First-principles data

crystal, space group, method, magnitude of the largest Zn magnetic moment within atomic spheres [Bohr magnetons]
CsRb3Zn2F9, P-3m1, HSE06 hybrid DFT, 0.13